r2SCAN+U+rVV10 gives Cs2CuMnI6 (I4/mmm) a hole mass (in the ab plane) of 0.57 m_e and a hole mass (along c) of 8.9 m_e.

r2SCAN+U gives BaCoWO6 (C2) a hole mass (at 16° from a) of 3.2 m_e, a hole mass (at 16° from the normal to the ab plane) of 7.3 m_e and a hole mass (along b) of 7.6 m_e.

r2SCAN predicts that Na2Li2PtO4 (C2/m, monoclinic) has a hole mass (at 23° from [101]) of 1.6 m_e, a hole mass (along b) of 3.1 m_e and a hole mass (at 16° from [10−1]) of 4.7 m_e.

r2SCAN+rVV10 gives Fr2RbEuCl6 (R-3m) a hole mass (in the ab plane) of 4.0 m_e and a hole mass (along c) of 11 m_e.

r2SCAN predicts that SrGaF5 (C2/c) has a hole mass (at 8° from a) of 9.1 m_e, a hole mass (along b) of 17 m_e and a hole mass (at 8° from the normal to the ab plane) of 44 m_e.

r2SCAN+rVV10 predicts that Rb2BeBr4 (P21/m, monoclinic) has a hole mass (along b) of 0.49 m_e.

r2SCAN predicts that Y(CH3ON)2(HCO2)3 (C2, monoclinic) has a hole mass (at 13° from the normal to the ab plane) of 2.6 m_e, a hole mass (along b) of 8.9 m_e and a hole mass (at 13° from a) of 12 m_e.

r2SCAN+rVV10 predicts that RbYZnBr6 (P312, trigonal) has a hole mass (in the ab plane) of 3.4 m_e.

r2SCAN+rVV10 gives C16H8F8I4S2 (P-1, triclinic) a hole mass (at 14° from [10−1]) of 1.5 m_e and a hole mass (at 2° from b) of 4.5 m_e.

r2SCAN+U+rVV10 predicts that V6O5F19 (P1, triclinic) has a hole mass (along a) of 16 m_e.

r2SCAN+rVV10 predicts that BaHgNpBr6 (P312, trigonal) has a hole mass (in the ab plane) of 1.7 m_e and a hole mass (along c) of 1.3 m_e.

r2SCAN+rVV10 gives AgGa5Se8 (P-42m, tetragonal) a hole mass (in the ab plane) of 0.66 m_e and a hole mass (along c) of 21 m_e.

r2SCAN predicts that monoclinic double perovskite strontium yttrium niobate has a hole mass (along a) of 5.5 m_e, a hole mass (normal to the ab plane) of 6.7 m_e and a hole mass (along b) of 8.6 m_e.

r2SCAN predicts that Y6PoO12 (R-3) has a hole mass (in the ab plane) of 3.6 m_e and a hole mass (along c) of 17 m_e.

r2SCAN+U predicts that Zn3CoO4 (Pmn21) has a hole mass (along b) of 6.2 m_e, a hole mass (along a) of 8.1 m_e and a hole mass (along c) of 9.1 m_e.

r2SCAN+U gives CaNi2Fe(PO4)3 (Imma, orthorhombic) a hole mass (along a) of 2.6 m_e, a hole mass (along c) of 9.1 m_e and a hole mass (along b) of 12 m_e.